DFT results

Within r2SCAN+rVV10, monoclinic AlNbO4 in C2/m is found to have a cell volume V of 280.3 Å³ and a number of formula units Z of 4. Within mBEEF, TaNbSi3C5 in P3m1 is found to have a cell volume V of 117.8 Å³ and a number of atoms in the cell of 10. Li2Ba in No. 140 was studied in DFT (r2SCAN), where its cell volume V (24 atoms) equals 877.2 Å³. LiAlS2 in No. 115 was studied in PBEsol+D3(BJ), where its unit-cell volume (4 atoms) equals 75.37 Å³. Within SevenNet-l3i5 (machine-learned potential), Au2SnGeAs2 in No. 1 is found to have a cell volume V of 150.2 Å³ and a number of formula units Z of 1. CdSbO2F in No. 11 was studied in DFT (LDA), where its volume of the conventional unit cell equals 149.5 Å³ and its number of atoms in the cell equals 10. Within DFT (PBEsol), LaSiO3F in P-62m is found to have a unit cell volume of 243.2 Å³ and a number of formula units Z of 3. Ba2LaTaO6 in No. 12 was studied in DFT (PBEsol), where its unit cell volume (Z = 2) equals 317.0 Å³ and its volume per atom equals 15.85 Å³. SiGe in No. 51 was studied in PET-OMAD-S (machine-learned potential), where its cell volume equals 84.95 Å³ and its number of formula units Z equals 2. Within DFT (r2SCAN), SmIn6Ga in No. 123 is found to have a volume of the unit cell of 400.6 Å³ and a number of atoms in the cell of 16. Within r2SCAN+rVV10, Pt3PdSi2 in No. 8 is found to have a volume of the conventional unit cell of 182.8 Å³ and a number of formula units Z of 2. In4As3P in No. 25 was studied in r2SCAN+rVV10, where its volume of the conventional unit cell equals 219.4 Å³ and its number of formula units Z equals 1. Within MS-B86bl, A15 Nb3Ga in No. 223 is found to have a unit-cell volume of 136.6 Å³ and a number of atoms in the cell of 8. LiHfRhGe in No. 216 was studied in MACE-MPA-0 (machine-learned potential), where its conventional cell volume equals 239.4 Å³ and its number of formula units Z equals 4. Within r2SCAN+rVV10, double perovskite Cs2NaInF6 is found to have a conventional cell volume (40 atoms) of 684.4 Å³ and a volume per atom of 17.11 Å³. Within DFT (r2SCAN), Rb3RhH6 in No. 225 is found to have a cell volume (40 atoms) of 657.4 Å³.